Within HSE06, LaRhAl4Si2 [P4/mmm] is found to have a volume of the unit cell of 144.2 Å³, a number of formula units Z of 1 and a volume per atom of 18.02 Å³. AgPtLa2Mg4 [Amm2] was studied in GGA-PBEsol, where its volume of the unit cell (Z = 2) equals 377.6 Å³.